First-principles data

[r2SCAN meta-GGA] Si2SnY2 [P4/mbm], 119Sn Mössbauer effect: isomer shift at Sn nuclei (CaSnO3 or SnO2 standard) = 2.33 mm/s, ΔEQ(Sn) = 1.53 mm/s, main component Vzz of the EFG tensor at Sn = -18.4 ×10²¹ V/m², asymmetry parameter of the electric field gradient at Sn = 0.00
[HSE06 with spin–orbit coupling] GeO5Sr3 [P4/ncc], holes: thermoelectric power (TEP) at 900 K with doping of 1e+18 per cubic centimetre = 871 μV/K, thermoelectric power (TEP) at 900 K with doping of 1e+19 per cubic centimetre = 673 μV/K, thermoelectric power (TEP) at 900 K with doping of 1e+20 per cubic centimetre = 474 μV/K, thermoelectric power (TEP) at 900 K with doping of 1e+21 per cubic centimetre = 275 μV/K